r²SCAN gives the Ca-Mg-Ag compound CaMgAg (No. 62) a ħω_max of 28 meV.

r²SCAN predicts that Ti<sub>4</sub>CO (No. 109) has a ħω_max of 86 meV.